Computed values

## Fe<sub>25</sub>Si<sub>9</sub> (P-3, trigonal)
DFT-r2SCAN results
energy above hull: 53 meV/atom
cohesive energy: 4.83 eV/atom
states at Fermi level: 0.58 per eV per atom
unenhanced Sommerfeld coefficient: 46.9 mJ/(mol K²)
density: 6.99 g/cm³

## PuPdS<sub>2</sub> (P2<sub>1</sub>/c, monoclinic)
DFT-r2SCAN results
energy above hull: 78 meV/atom
cohesive energy: 4.73 eV/atom
states at Fermi level: 0.60 per eV per atom
unenhanced Sommerfeld coefficient: 5.68 mJ/(mol K²)
density: 8.76 g/cm³
formation energy with spin-orbit coupling: -1.401 eV/atom